DFT results

Compound  Space group  Method  Remark  Result
F3K3O3Te  R3  GAM  -  formation energy from the elements -1.95 eV/atom
amorphous Ge40Te32Se28  -  r²SCAN  a learned potential made the glass  static dielectric constant 21.210